compound & space group & method & result \\
\hline
SrSiN$_{2}$ & #14 & PET-OMat-S+D3(BJ) (machine-learned potential) & cell volume V 217.2 Å³; number of atoms in the cell 16; volume per atom 13.58 Å³ \\
LaPtAu & #216 & r²SCAN & cell volume V (Z = 4) 332.4 Å³ \\
CuTlO$_{2}$ & #166 & PET-OMat-S (machine-learned potential) & cell volume V (hexagonal axes, Z = 3) 192.3 Å³ \\
Ti$_{3}$Te$_{2}$Se & #155 & optPBE-vdW & cell volume V (hexagonal axes, Z = 3) 367.0 Å³; volume per atom 20.39 Å³ \\
Hf3N2 & R-3c & r2SCAN+rVV10 & cell volume V (hexagonal axes, Z = 6) 411.6 Å³; volume per atom 13.72 Å³ \\
Ta2O5 & C2/m & r2SCAN+rVV10 & cell volume V (42 atoms) 577.1 Å³ \\
Mg3Cd2Zn3S8 & Cmm2 & PBEsol & cell volume V 696.1 Å³; number of atoms in the cell 32 \\
Sn$_{3}$S$_{4}$Se$_{2}$ & #146 & rVV10 & cell volume V (hexagonal axes, 27 atoms) 668.2 Å³ \\
MoMnZnAl$_{9}$ & #187 & PBE & cell volume V (Z = 1) 192.7 Å³ \\
Cd2PAt & I-42d & r2SCAN-L & cell volume V (Z = 4) 538.1 Å³ \\
LiTlI$_{2}$ & #140 & r2SCAN+rVV10 & cell volume V (16 atoms) 526.7 Å³ \\
Ag2Au5Sb & Cmmm & r²SCAN & cell volume V (Z = 4) 589.4 Å³ \\